Simulation summary

HSE06 gives a (121)-oriented Sr3AsN surface (space group Pnma) (terminated by 4 Sr, with Sr beneath, from the bulk band edges) (remark: The ionisation energy lies outside the usual range, so it may be wrong) a surface electron affinity of 0.34 eV. r2SCAN gives a (11-20) slab of cesium rhodium selenide CsRhSe2 (space group R3m) (5.8 Å slab) a surface electron affinity of 3.00 eV. r2SCAN+rVV10 gives a (100)-oriented Zn(BF4)2 surface (space group C2/c) (F-terminated, with F and BF beneath, from the bulk band edges) a surface electron affinity of 3.29 eV. r2SCAN+rVV10 gives a (001) slab of strontium gold fluoride SrAu2F12 (space group P-4m2) (F-terminated, with AuF4 beneath, from the bulk band edges) a surface electron affinity of 7.87 eV. HSE06 predicts that a (100) slab of barium gallium aluminum telluride BaGaAlTe4 (space group P4/nbm) (terminated by 2 Te, with BaGaAl beneath, from the bulk band edges) has a surface electron affinity of 4.14 eV. r2SCAN predicts that a H(F) center in a sheet of ZrP2O6F2 (1-in-6 replacement) (remark: doubtful) has an electron affinity of 2.96 eV. PBEsol predicts that an As(Se) center (site 3 of 3) in a sheet of In4Se3S (1-in-12 replacement) (remark: doubtful) has an electron affinity of 5.56 eV. r2SCAN predicts that a (100)-oriented Sr3Cu3(PO4)4 surface (space group C2/c) (O-terminated, with Sr beneath, from the bulk band edges) has a surface electron affinity of 3.95 eV. HSE06 predicts that a (100) slab of neighborite (NaMgF3) (terminated by 2 F, with Na beneath, from the bulk band edges) has a surface electron affinity of 1.08 eV. r2SCAN predicts that a (010)-oriented Cu2CdGeSeS3 surface (space group Cm) (terminated by half a plane of CuS, with CuS beneath, from the bulk band edges) has a surface electron affinity of 5.02 eV. HSEsol predicts that a two-dimensional (2D) nanosheet of GeAs2 (space group Pbam) (number of layers: 2) has a surface electron affinity of 3.94 eV. r2SCAN predicts that a (010) slab of strontium platinum sulfide SrPt2S4 (space group P21/m) (terminated by half a plane of PtS2, with SrPtS2, PtS2 and SrPtS2 beneath, from the bulk band edges) has a surface electron affinity of 4.56 eV. r2SCAN gives a (110) slab of barium yttrium tantalum oxide Ba2YTaO6 (space group Fm-3m) (terminated by 2 O, with Ba2YTaO2 beneath, from the bulk band edges) a surface electron affinity of 1.90 eV. HSE06 predicts that a (100) slab of rubidium chromium fluoride Rb2CrF5 (space group Pnma) (terminated by Rb (out of RbCr), with 2 F, F, Cr (out of RbCr), Rb2F4 and RbCr beneath, from the bulk band edges) has a surface electron affinity of 1.21 eV. HSE06 gives a (11-20)-oriented CaLaAsSe surface (space group R3m) (6.4 Å slab) a surface electron affinity of 2.93 eV. r2SCAN+rVV10 predicts that a (010)-oriented C26H22Bi2Br6S4 surface (space group P-1) (terminated by Br (out of C2Br), with 2 Br, H, H, C, Bi, Bi, H, H and CHS beneath, from the bulk band edges) has a surface electron affinity of 3.57 eV. HSE06 gives a (110)-oriented Ga2GeSe surface (space group I-42d) (4.0 Å slab) a surface electron affinity of 3.55 eV. r2SCAN predicts that a (10-10)-oriented Pb5(PO4)3Cl surface (space group P63/m) (Pb-terminated, with O beneath, from the bulk band edges) has a surface electron affinity of 2.48 eV. HSE06 predicts that a (110) slab of gallium molybdenum oxide GaMoO4 (space group I41md) (terminated by half a plane of O, with half a plane of O, GaMo, 2 O, 2 O and GaMo beneath, from the bulk band edges) has a surface electron affinity of 5.23 eV. HSE06 predicts that a (001) slab of lanthanum lutetium oxide LaLuO3 (space group Pnma) (terminated by 2 O, with O beneath, from the bulk band edges) has a surface electron affinity of -0.44 eV. r2SCAN+rVV10 predicts that a (001) slab of cesium mercury bromide Cs3HgBr5 (space group Pnma) (Br-terminated, with Br and 2 Cs beneath, from the bulk band edges) has a surface electron affinity of 3.87 eV. HSE06 gives the (013) surface of ZnMoTeO6 (space group P21212) (ending in half a plane of O over half a plane of Te, O (out of ZnO2), half a plane of O, Mo, O, O, half a plane of O, ZnO (out of ZnO2), half a plane of Te, ZnO2, half a plane of O and Mo, from the bulk band edges) a surface electron affinity of 3.47 eV. r2SCAN gives a (130) slab of Ca2BiO2(AsO4) (space group Cmc21) (CaO-terminated, with O beneath, from the bulk band edges) a surface electron affinity of 1.79 eV. HSE06 gives a (100) slab of calcium gallium oxide CaGa4O7 (space group C2/c) (terminated by half a plane of CaO, with 2 O beneath, from the bulk band edges) a surface electron affinity of 2.69 eV.